Formula, Symmetry, Functional, Energy above the convex hull [meV atom⁻¹], Atomisation energy per atom [eV/atom], Fermi-level density of states [per eV per atom], Unenhanced Sommerfeld coefficient γ [mJ/(mol K²)], Mass per unit volume [g/cc]
Ag₄ZnPd₃O₈, C2/m, r2SCAN, 11, 3.54, 0.27, 10.2, 7.50
Mg₃Cu₄Ge₂, P6̄2m, r2SCAN, 99, 3.27, 0.36, 7.56, 5.64